DFT results

r2SCAN+rVV10 predicts that Mo2TeSe3 (space group Pm) has a 4d orbital population per Mo atom (occupied states) of 5.2, a centre of gravity of the occupied Mo 4d states with respect to the Fermi energy of -2.98 eV, a 5s orbital population per Te atom (occupied states) of 1.8, a centre of gravity of the occupied Te 5s states with respect to the Fermi energy of -11.42 eV, a 5p orbital population per Te atom (occupied states) of 4.1 and a centre of gravity of the occupied Te 5p states with respect to the Fermi energy of -3.02 eV.
r2SCAN+U+rVV10 gives CsKMn2Cl6 (space group C2/c) a 3p orbital population per Cl atom (occupied states) of 5.7 and a centroid of the occupied Cl 3p PDOS (E_VBM = 0) of -1.57 eV.